monoclinic InGaO3 (C2/m, #12) | MACE-MPA-0 (machine-learned potential) | volume of the conventional unit cell (20 atoms) 257.2 Å³ | volume per atom 12.86 Å³
Ta3Pd5Te2 (Amm2, #38) | r²SCAN | volume of the conventional unit cell (20 atoms) 398.4 Å³